1. fluorite-type scandium(II) hydride [Fm-3m, no. 225]: the relaxation of a second structure type (r²SCAN) computed Kohn–Sham gap change on transformation to the rutile phase 0.00 eV, ΔV/V_initial (initial phase → rutile phase) 16.0 %